Computed values

r2SCAN meta-GGA run on amorphous La-doped Ta2O5 (21 cation % La) (remark: a learned potential made the glass) finished: static k value = 19.153
r2SCAN meta-GGA run on amorphous Si56Al44 oxynitride with 9% N (remark: a learned potential made the glass) finished: static k value = 5.870